## Sc3RuZn8 [R3m]
r²SCAN results
energy above the convex hull: 28 meV atom⁻¹
cohesion energy: 2.88 eV per atom
density of states at the Fermi energy: 0.45 per eV per atom
unrenormalized Sommerfeld coefficient γ_0: 12.7 mJ/(mol K²)
density: 6.78 g cm⁻³